Simulation summary

At the a learned potential, at 300 K with vibrations, on a structure that the potential relaxed and DFT didn't level, V2Ru2Ge (No. 166) shows a volume at 300 K with vibrations by a learned potential of 13.36 Å³ per atom.